Computed values

formula & space group & method & remark & result \\
\hline
Y$_3$RuO$_7$ (yttrium ruthenium oxide) & C222$_1$ & r²SCAN and HSE06 & signs depend on the cell's orientation & piezoelectric coefficient d$_{14}$ -2.0 pC/N; piezoelectric coefficient d$_{25}$ 0.5 pC/N; piezoelectric coefficient d$_{36}$ -0.7 pC/N \\
rhombohedral GeTe(11$\bar{2}$0) covered by IrO$_2$(101) & - & r²SCAN+rVV10 & this method failed a lab check: work of separation & work of separation 1.77 J m-2 \\
monoclinic ZrO$_2$(11$\bar{1}$) covered by PtCoO$_2$(01$\bar{1}$2) & - & r²SCAN+rVV10 & - & shortest interatomic distance across the interface 1.86 Å; interface dipole potential 0.25 eV \\
BaAs3 & C2/m & HISS+SOC & - & mean atomic volume 27.7 Å3/atom \\